MACE-MPA-0 (machine-learned potential) predicts that BiGe2SbTe5 in P1 has a volume of the unit cell of 298.9 Å³ and a number of formula units Z of 1.
MACE-MPA-0 (machine-learned potential) predicts that Ba2CuO6Te in I4/mmm (remark: doubtful: it relaxed to a cell whose proportions differ from the given one's by over 8%) has a volume of the unit cell of 290.6 Å³ and a number of formula units Z of 2.